Computed values

## triclinic Sb₁₁S₁₈(10-1) slab (P1)
r²SCAN+rVV10 results
surface energy: 0.25 J/m²

## orthorhombic RbLi₃Lu₂O₅(130) slab (Cmcm)
DFT-r2SCAN results
surface energy: 0.73 J/m²

## stannite Cu2ZnGeS4 (I-42m), (110) surface
DFT-r2SCAN results
remark: may be polar
surface energy: 0.62 J/m²

## orthorhombic BaCdPo₂(103) slab (Pnma)
r²SCAN+rVV10 results
remark: perhaps lowered by a distortion
surface energy: 0.48 J/m²

## CdPo (F-43m), (110) surface, 7.1 Å film
DFT (LDA) results
remark: doubtful: it includes the strain energy of another functional's geometry
surface energy: 0.30 J/m²

## orthorhombic Rh₃In₅AlTe(101) slab (Fmm2)
DFT-PBEsol results
surface energy: 1.05 J/m²

## orthorhombic CrPt₅(010) slab (Cmmm), film thickness 11.7 Å
HISS results
remark: doubtful: it includes the strain energy of another functional's geometry
surface energy: 1.92 J/m²

## tetragonal Zr₃Co₂Cu(110) slab (P4/mmm), film thickness 9.0 Å
optPBE-vdW results
remark: doubtful: it includes the strain energy of another functional's geometry
surface energy: 1.62 J/m²

## cubic ZrRu₃C(111) slab (Pm-3m)
DFT-r2SCAN results
surface energy: 2.67 J/m²

## orthorhombic Lu₂AcS₄(131) slab (Cmcm)
DFT-r2SCAN results
surface energy: 0.77 J/m²

## triclinic NdYB₂N₄(010) slab (P1)
DFT-r2SCAN results
surface energy: 1.59 J/m²

## monoclinic Y₁₀Ta₄O₂₅(100) slab (Pm)
r²SCAN+rVV10 results
remark: may be polar
surface energy: 1.83 J/m²

## monoclinic ThNb₂O₇(100) slab (C2/m)
DFT-r2SCAN results
surface energy: 0.93 J/m²

## trigonal Ti₂NH(0001) slab (P3m1)
DFT-r2SCAN results
surface energy: 1.93 J/m²

## trigonal ZrNb₃Fe₆Ga₂(10-10) slab (P3m1)
DFT-r2SCAN results
surface energy: 2.40 J/m²

## trigonal Ru₃RhPt₂(11-20) slab (P3m1), film thickness 5.4 Å
DFT-r2SCAN results
surface energy: 2.87 J/m²

## orthorhombic Ca₂Ni₂Zn(100) slab (Immm), film thickness 6.1 Å
DFT-PBEsol results
surface energy: 1.10 J/m²

## trirutile V₂WO₆(210) slab
DFT-r2SCAN results
surface energy: 1.19 J/m²

## monoclinic Pb₂HfReO₆(110) slab (C2/m)
DFT-r2SCAN results
surface energy: 1.09 J/m²

## VTe2I2 (C2/m), (001) surface
r²SCAN+D4 results
surface energy: 0.10 J/m²

## orthorhombic Al₂BAs₃(010) slab (Imm2), film thickness 22.8 Å
optPBE-vdW results
surface energy: 1.05 J/m²

## rhombohedral Gd₃InO₆(21-34) slab (R-3)
DFT-r2SCAN results
surface energy: 1.24 J/m²

## monoclinic BeB₁₀C₄(11-2) slab (C2)
DFT-r2SCAN results
remark: may be polar
surface energy: 2.51 J/m²

## rhombohedral ScSbO₃(0001) slab (R-3)
r²SCAN+rVV10 results
surface energy: 0.12 J/m²